First-principles data

[r2SCAN+rVV10] trigonal cesium silver promethium iodide (Cs₂AgPmI₆) (space group P3̄m1): effective hole mass parallel to the ab plane = 1.3 mₑ, c-axis hole effective mass = 4.1 mₑ
[r2SCAN+U] NaLi3NiTeO6 (space group C2): effective hole mass along a direction tilted 4° from the normal to the a–b plane = 5.7 mₑ, hole effective mass along the b axis = 7.3 mₑ, hole eff. mass (4° from a) = 23 mₑ
[r2SCAN+U] cobaltkieserite (CoSO₄·H₂O): hole effective mass along the b axis = 4.2 mₑ, effective hole mass along a direction tilted 3° from the normal to the a–b plane = 5.5 mₑ, hole eff. mass (3° from a) = 17 mₑ
[r2SCAN+U] triclinic cesium cobalt vanadium fluoride (CsCoVF₆) (space group P1̄): effective mass of holes at 4° to the c-axis = 16 mₑ, m*_h (4° off [11̄0]) = 24 mₑ